DFT results

Compound & Symmetry & Theory & Result \\
\hline
In1 S4 Sb1 & P2/m, #10 & r²SCAN+rVV10 & net magnetisation per formula unit 0.00 μ_B \\
Fe3 Pt1 & Fm$\bar{3}$m, #225 & PBE & net magnetic moment 8.9 μB per formula unit \\